Calculated properties

Q: What does r²SCAN+rVV10 give for CsCeHgBr6 (space group P312, no. 149)?
A: The per-atom electron population of the occupied Cs(5p) states is 6.0, the occupied Cs 5p band center relative to the valence band maximum is -8.33 eV, the per-atom electron population of the occupied Ce(5d) states is 1.6, the per-atom electron population of the occupied Ce(4f) states is 1.2, the occupied Ce 4f band center relative to the valence band maximum is -0.28 eV and the per-atom electron population of the occupied Hg(5d) states is 10.

Q: What does DFT (r2SCAN) give for TaCo4B2 (space group Cmmm, no. 65)?
A: The per-atom electron population of the occupied Ta(5d) states is 3.9, the mean energy of the filled tantalum 5d states measured from the Fermi level is -3.65 eV, the per-atom electron population of the occupied Co(3d) states is 7.8, the mean energy of the filled cobalt 3d states measured from the Fermi level is -2.71 eV, the per-atom electron population of the occupied B(2p) states is 2.8 and the mean energy of the filled boron 2p states measured from the Fermi level is -4.68 eV.

Q: What does DFT (r2SCAN) give for Hf4InC2Se (space group P-6m2)?
A: The per-atom electron population of the occupied Hf(5d) states is 2.9, the mean energy of the filled hafnium 5d states measured from the Fermi level is -3.37 eV, the per-atom electron population of the occupied In(5s) states is 1.2, the mean energy of the filled indium 5s states measured from the Fermi level is -5.47 eV, the per-atom electron population of the occupied In(5p) states is 2.2 and the mean energy of the filled indium 5p states measured from the Fermi level is -2.54 eV.

Q: What does DFT (r2SCAN) give for La4ZnN2 (space group Cmcm)?
A: The per-atom electron population of the occupied N(2p) states is 3.9 and the mean energy of the filled nitrogen 2p states measured from the Fermi level is -2.75 eV.

Q: What does DFT (r2SCAN) give for V4SnC2As (space group P-6m2)?
A: The per-atom electron population of the occupied V(3d) states is 3.9, the mean energy of the filled vanadium 3d states measured from the Fermi level is -2.72 eV, the per-atom electron population of the occupied Sn(5s) states is 1.4, the mean energy of the filled tin 5s states measured from the Fermi level is -7.92 eV, the per-atom electron population of the occupied Sn(5p) states is 2.8 and the mean energy of the filled tin 5p states measured from the Fermi level is -3.99 eV.

Q: What does DFT (r2SCAN) give for Sc4AuZnC2 (space group P-6m2, no. 187)?
A: The per-atom electron population of the occupied Sc(3d) states is 1.8, the per-atom electron population of the occupied Au(5d) states is 9.7, the mean energy of the filled gold 5d states measured from the Fermi level is -4.87 eV, the per-atom electron population of the occupied Zn(3d) states is 10, the mean energy of the filled zinc 3d states measured from the Fermi level is -7.14 eV and the per-atom electron population of the occupied C(2p) states is 3.5.

Q: What does DFT (r2SCAN) give for Pt2SnSb (space group P-6m2, no. 187)?
A: The per-atom electron population of the occupied Pt(5d) states is 9.0, the mean energy of the filled platinum 5d states measured from the Fermi level is -3.91 eV, the per-atom electron population of the occupied Sn(5s) states is 1.5, the mean energy of the filled tin 5s states measured from the Fermi level is -7.89 eV, the per-atom electron population of the occupied Sn(5p) states is 2.5 and the mean energy of the filled tin 5p states measured from the Fermi level is -3.97 eV.

Task: estimate the DFT (r2SCAN) result for YFeIrGe2 (space group I-4m2).
Answer: per-atom electron population of the occupied Ge(4s) states 1.3, mean energy of the filled germanium 4s states measured from the Fermi level -9.91 eV, per-atom electron population of the occupied Ge(4p) states 3.0 and mean energy of the filled germanium 4p states measured from the Fermi level -4.10 eV

Q: What does DFT (r2SCAN) give for Lu2GeO5 (space group C2/c, no. 15)?
A: The per-atom electron population of the occupied Ge(4p) states is 1.0, the occupied Ge 4p band center relative to the valence band maximum is -4.03 eV, the per-atom electron population of the occupied O(2p) states is 5.0 and the occupied O 2p band center relative to the valence band maximum is -2.17 eV.

Task: estimate the DFT (r2SCAN) result for La2Ga4O9 (space group Pbam, no. 55).
Answer: per-atom electron population of the occupied Ga(4p) states 0.8, occupied Ga 4p band center relative to the valence band maximum -3.11 eV, per-atom electron population of the occupied O(2p) states 4.9 and occupied O 2p band center relative to the valence band maximum -1.92 eV

Task: estimate the DFT (r2SCAN) result for La3Cu9In2 (space group Immm, no. 71).
Answer: per-atom electron population of the occupied La(5d) states 2.5, mean energy of the filled lanthanum 5d states measured from the Fermi level -2.43 eV, per-atom electron population of the occupied La(4f) states 0.2, mean energy of the filled lanthanum 4f states measured from the Fermi level -1.81 eV, per-atom electron population of the occupied Cu(3d) states 9.7 and mean energy of the filled copper 3d states measured from the Fermi level -3.04 eV

Task: estimate the r²SCAN+rVV10 result for K2LaSbTe4 (space group P2/m, no. 10).
Answer: per-atom electron population of the occupied K(3p) states 6.0, occupied K 3p band center relative to the valence band maximum -13.65 eV, per-atom electron population of the occupied La(5d) states 1.8, per-atom electron population of the occupied La(4f) states 0.2, occupied La 4f band center relative to the valence band maximum -0.75 eV and per-atom electron population of the occupied Sb(5s) states 2.0

Task: estimate the r²SCAN+rVV10 result for K4BiH (space group Cmcm).
Answer: per-atom electron population of the occupied K(3p) states 6.0, occupied K 3p band center relative to the valence band maximum -15.01 eV, per-atom electron population of the occupied Bi(6s) states 1.8, occupied Bi 6s band center relative to the valence band maximum -9.06 eV, per-atom electron population of the occupied Bi(6p) states 4.7 and occupied Bi 6p band center relative to the valence band maximum -0.48 eV

Task: estimate the DFT (r2SCAN) result for SrPdGaAl (space group R3m, no. 160).
Answer: per-atom electron population of the occupied Al(3p) states 2.4 and mean energy of the filled aluminum 3p states measured from the Fermi level -2.67 eV

Task: estimate the r²SCAN+U result for Ca2TiTaO6 (space group P2_1/m, no. 11).
Answer: per-atom electron population of the occupied Ti(3d) states 2.1, occupied Ti 3d band center relative to the valence band maximum -3.38 eV, per-atom electron population of the occupied Ta(5d) states 2.4, occupied Ta 5d band center relative to the valence band maximum -6.50 eV, per-atom electron population of the occupied O(2p) states 5.1 and occupied O 2p band center relative to the valence band maximum -4.86 eV

Q: What does DFT (r2SCAN) give for ordered Ta0.5Nb2.5W2 (space group P4/mmm, no. 123)?
A: The per-atom electron population of the occupied Ta(5d) states is 3.9, the mean energy of the filled tantalum 5d states measured from the Fermi level is -1.66 eV, the per-atom electron population of the occupied Nb(4d) states is 4.3, the mean energy of the filled niobium 4d states measured from the Fermi level is -2.03 eV, the per-atom electron population of the occupied W(5d) states is 4.9 and the mean energy of the filled tungsten 5d states measured from the Fermi level is -1.97 eV.

Task: estimate the r²SCAN+rVV10 result for C10H15Br2Cl3O (space group P2_1, no. 4).
Answer: per-atom electron population of the occupied Br(4p) states 5.1, occupied Br 4p band center relative to the valence band maximum -1.61 eV, per-atom electron population of the occupied Cl(3p) states 5.1 and occupied Cl 3p band center relative to the valence band maximum -2.40 eV

Task: estimate the DFT (r2SCAN) result for La2PdPt3Sn2 (space group P3m1).
Answer: per-atom electron population of the occupied La(5d) states 2.1, mean energy of the filled lanthanum 5d states measured from the Fermi level -2.84 eV, per-atom electron population of the occupied La(4f) states 0.2, mean energy of the filled lanthanum 4f states measured from the Fermi level -2.28 eV, per-atom electron population of the occupied Pd(4d) states 9.3 and mean energy of the filled palladium 4d states measured from the Fermi level -3.13 eV

Q: What does DFT (r2SCAN) give for LiLuPtPb (space group F-43m, no. 216)?
A: The per-atom electron population of the occupied Pb(6s) states is 1.4, the mean energy of the filled lead 6s states measured from the Fermi level is -9.61 eV, the per-atom electron population of the occupied Pb(6p) states is 3.2 and the mean energy of the filled lead 6p states measured from the Fermi level is -3.24 eV.

Task: estimate the DFT (r2SCAN) result for Ba2Ag7Zn (space group P-4m2, no. 115).
Answer: per-atom electron population of the occupied Ba(5p) states 6.0, mean energy of the filled barium 5p states measured from the Fermi level -14.04 eV, per-atom electron population of the occupied Ag(4d) states 9.9, mean energy of the filled silver 4d states measured from the Fermi level -4.82 eV, per-atom electron population of the occupied Zn(3d) states 10 and mean energy of the filled zinc 3d states measured from the Fermi level -7.52 eV

Task: estimate the DFT (r2SCAN) result for Ca9O2F14 (space group P-3, no. 147).
Answer: per-atom electron population of the occupied O(2p) states 5.4, occupied O 2p band center relative to the valence band maximum -0.11 eV, per-atom electron population of the occupied F(2p) states 5.8 and occupied F 2p band center relative to the valence band maximum -3.40 eV

Task: estimate the DFT (r2SCAN) result for Fe2AlGe (space group P4/mmm, no. 123).
Answer: per-atom electron population of the occupied Fe(3d) states 7.0, mean energy of the filled iron 3d states measured from the Fermi level -2.12 eV, per-atom electron population of the occupied Al(3p) states 2.3, mean energy of the filled aluminum 3p states measured from the Fermi level -4.28 eV, per-atom electron population of the occupied Ge(4s) states 1.3 and mean energy of the filled germanium 4s states measured from the Fermi level -9.91 eV

Q: What does DFT (r2SCAN) give for FeAu2CrS4 (space group P-3m1, no. 164)?
A: The per-atom electron population of the occupied S(3p) states is 4.6 and the occupied S 3p band center relative to the valence band maximum is -3.94 eV.

Q: What does r²SCAN+U give for RbCuInF6 (space group Imma, no. 74)?
A: The per-atom electron population of the occupied Rb(4p) states is 6.0, the occupied Rb 4p band center relative to the valence band maximum is -8.78 eV, the per-atom electron population of the occupied Cu(3d) states is 9.1, the occupied Cu 3d band center relative to the valence band maximum is -2.85 eV, the per-atom electron population of the occupied In(5s) states is 0.4 and the occupied In 5s band center relative to the valence band maximum is -5.69 eV.